formula & symmetry & method & result \\
\hline
rhombohedral Y3Co7Ni2 & R-3m & r2SCAN & unit cell volume (hexagonal axes, 36 atoms) 521.6 Å³ \\
Ba4ZnCd3O4Se4 & Pm & PBE & conventional cell volume (16 atoms) 394.8 Å³ \\